Calculated properties

r2SCAN+U with independent particles and HSE06's gap, at 589 nm run on BaCoO2 (space group P3121, trigonal), gap: HSE06, wavelength: 589, thickness: 500 finished: refractive index at 589 nm (for photon energies below the direct gap) = 2.03, birefringence at 589 nm (if below the direct band gap) = 0.002
r2SCAN with independent particles and HSE06's gap, at 589 nm run on Ca5Li8MgN12Si4 (space group P2/m, monoclinic), gap: HSE06, wavelength: 589, thickness: 500 finished: refractive index at 589 nm (for photon energies below the direct gap) = 2.12, birefringence at 589 nm (if below the direct band gap) = 0.055